DFT results

SrCaF4 (P4/mmm) was studied in DFT (PBEsol), where its mean electron effective mass equals 0.54 m_e.

Within DFT (r2SCAN), Mg2Pd8Bi (C2/m) is found to have a states at the Fermi level per eV per atom of its element (Pd 4d) of 0.27, a states at the Fermi level per eV per atom of its element (Bi 6s) of 0.11 and a states at the Fermi level per eV per atom of its element (Bi 6p) of 0.43.